| Formula | Method | Normal stiffness [GPa/nm] | Shear stiffness [GPa/nm] | Gap between the layers' outermost nuclei [Å] |
|---|---|---|---|---|
| bilayer InTe | r2SCAN+rVV10 | 32.2 | 11.2 | 3.365 |